First-principles data

InGaAlAs3 (Cc) by LDA -> conventional cell volume (24 atoms) 573.2 Å³
ordered Ga0.5Al1.5S3 (R3) by PET-OMat-S (machine-learned potential) -> conventional cell volume (hexagonal axes, 30 atoms) 535.0 Å³
UFe2Ge2 (I4/mmm) by MACE-MPA-0 (machine-learned potential) -> conventional cell volume (10 atoms) 158.6 Å³
Fe2Ge (Pbcm) by r²SCAN+rVV10 -> conventional cell volume 150.4 Å³, number of formula units Z 4